BiPd [P21/c] was studied in DFT (PBE), where its unit cell volume equals 349.8 Å³ and its number of formula units Z equals 8.
tetragonal TaPt$_2$Ni intermetallic [I4/mmm] was studied in SevenNet-l3i5 (machine-learned potential), where its unit cell volume (8 atoms) equals 120.1 Å³.
tetragonal rubidium potassium magnesium hydride (RbKMgH$_4$) [I4mm] was studied in DFT (r2SCAN), where its unit cell volume equals 231.6 Å³, its number of atoms in the cell equals 14 and its volume per atom equals 16.54 Å³.
Within r2SCAN0, rhombohedral lanthanum scandium indium fluoride (LaSc$_7$In$_8$F$_{48}$) [R$\bar{3}$] is found to have a unit cell volume (hexagonal axes, 192 atoms) of 3064 Å³.
trigonal TiWAl$_{10}$ intermetallic [P312] was studied in EAM (force field), where its unit cell volume equals 204.3 Å³, its number of formula units Z equals 1 and its volume per atom equals 17.02 Å³.
Within DFT (r2SCAN), monoclinic magnesium nickel silicide (Mg$_3$Ni$_2$Si$_4$) [C2/m] is found to have a unit cell volume of 277.6 Å³, a number of atoms in the cell of 18 and a volume per atom of 15.42 Å³.
trigonal nickel zirconium sulfide (NiZr$_4$S$_8$) [P3m1] was studied in DFT (r2SCAN), where its unit cell volume (26 atoms) equals 539.8 Å³.
Within DFT (PBE), monoclinic praseodymium lutetium oxide (Pr$_2$Lu$_4$O$_9$) [C2/m] is found to have a unit cell volume of 429.9 Å³ and a number of formula units Z of 2.
Within DFT (PBEsol), orthorhombic Ag$_2$GeS$_3$ [Cmc2$_1$] is found to have a unit cell volume of 517.8 Å³ and a number of formula units Z of 4.
rhombohedral scandium lithium sulfide (ScLiS$_2$) [R$\bar{3}$m] was studied in PET-OMAD-S (machine-learned potential), where its unit cell volume (hexagonal axes) equals 264.4 Å³ and its number of formula units Z equals 3.
Within DFT (r2SCAN), TiNbIn2 [P4/mmm] is found to have a unit cell volume (4 atoms) of 76.36 Å³.
Hf2Zr4Ru5Pt2 [P4/m] was studied in DFT (r2SCAN), where its unit cell volume (26 atoms) equals 452.4 Å³.